Crystal; Symmetry; Theory; Magnetic moment [μB/atom]
InMn2S6Tl2; No. 12; r²SCAN; 0.64